Simulation summary

## SnAgY [No. 186]
HSE06+SOC results
undoped Seebeck coefficient with scattering by density of states (300 K): 9 μV/K
undoped Seebeck coefficient with scattering by density of states (600 K): 24 μV/K
undoped Seebeck coefficient with scattering by density of states (900 K): 29 μV/K

## Rb2SiH2F4 [No. 12]
r²SCAN results
electrons per atom (filled shells, Rb 4p): 6.0
band centre from the valence band top (filled shells, Rb 4p): -8.57 eV
electrons per atom (filled shells, Si 3p): 1.3
band centre from the valence band top (filled shells, Si 3p): -3.69 eV
electrons per atom (filled shells, H 1s): 1.3
band centre from the valence band top (filled shells, H 1s): -1.07 eV

## Hg2PBrCl [No. 12]
r2SCAN+rVV10 results
electrons per atom (filled shells, Cl 3p): 5.6
band centre from the valence band top (filled shells, Cl 3p): -2.37 eV

## Sn2PtPd3La2 [No. 156]
r²SCAN results
elastic constant (C11): 165 GPa
elastic constant (C12): 88.3 GPa
elastic constant (C13): 65.3 GPa
elastic constant (C33): 99.4 GPa
elastic constant (C44): 32.6 GPa
elastic constant (C14): -0.6 GPa

## VS2Br2 [No. 2]
r2SCAN+rVV10 results
Curie Weiss temperature: -441 K

## La2AsSe [No. 15]
r²SCAN results
volume: 29.1 Å³/atom

## CoBO3 [No. 2]
r2SCAN+U results
elastic constant (C45): 12.8 GPa
elastic constant (C46): -14.2 GPa
elastic constant (C56): -12.7 GPa

## CrCuK2Se4 [No. 70]
r2SCAN+rVV10 results
net moment: 0.12 μB/atom